tetragonal scandium iron phosphide ScFe₄P₂ (P4₂/mnm), V_Fe migration, path: the easiest that leads in all three directions | r²SCAN on a learned potential's paths | migration barrier in all three directions 1.12 eV